HSE run on zircon-type ZrSiO4, diffusion of interstitial Sn, neutral finished: migration energy along [0 0 1] = 0.58 eV
r²SCAN run on SrAg2Ge2 (strontium silver germanide) in I4/mmm, #139 (remark: metallic, and in good metals electrons carry most of the heat) finished: Wiedemann–Franz estimate of κe at T = 300 K = 56 W/(m K), B/G = 1.94, compressional wave velocity = 4.10 km/s, transverse speed of sound = 2.27 km/s, mean sound velocity vm = 2.52 km/s, θD = 270 K, κ_min = 0.62 W/(m K)
HSE run on ScSbTe3 in Pnma, Cr on Sc's site finished: E(0/1-) - E_VBM = 0.92 eV, E_CBM - E(0/1-) = 0.24 eV
PBEsol+DMFT at 600 K with a fixed double counting run on Co3PdSb4 (cobalt palladium antimonide) in P63/mmc, #194, double counting: fixed, kelvin: 600 finished: DMFT magnetic-ion character of the band-edge states (lesser of the two edge values, 0 if there is no gap or a broad band defines it) = 0.00 %
G₀W₀@r2SCAN run on C16H20B2N2 in P21/c finished: computed Eg,dir − Eg (G0W0, no excitonic effects) = 0.11 eV
OFR2 run on ZnAuCuGeS4 in I-4, #82 finished: atomic volume = 19.6 A^3/atom
r²SCAN run on Pd9PtCu2 in P4/mmm finished: formation enthalpy = -0.04 eV per atom
r²SCAN run on intermetallic Ir2CrGa in I4/mmm, #139 (remark: metallic, and in good metals electrons carry most of the heat) finished: B/G = 2.01, compressional wave velocity = 5.25 km/s, transverse speed of sound = 2.87 km/s, mean sound velocity vm = 3.20 km/s, θD = 398 K, κ_min = 1.1 W/(m K)